N-type carriers in orthorhombic LaV3O9 (C2221) was studied in HSE06 + spin-orbit coupling, where its (PF/τ)_max (300 K) equals 5.9 ×10¹⁰ W/(m K² s), its (PF/τ)_max (600 K) equals 6.9 ×10¹⁰ W/(m K² s) and its (PF/τ)_max (900 K) equals 6.9 ×10¹⁰ W/(m K² s).
Within Meep, on PBEsol, cubic CaAuBi (gap: HSE06) is found to have a two-pitch best-focus delta of the mask of 13.8 nm and a contrast of the reticle's dense line/space pattern of 92.7 %.
Within DFT-r2SCAN, orthorhombic Ag2MgScF7 (Imm2) is found to have an energy above the convex hull of 8 meV/atom, a cohesive energy of 4.62 eV atom⁻¹ and a ρ of 4.59 g/cm^3.
Within DFT-HSE06, Ge vacancy in AgCuHgGeS4 (I-4) is found to have a (0/2+) transition level above the valence band of 0.51 eV, a (0/2+) transition level below the conduction band of 0.53 eV, a (2−/0) transition level above the valence band of 1.02 eV and a (2−/0) transition level below the conduction band of 0.02 eV.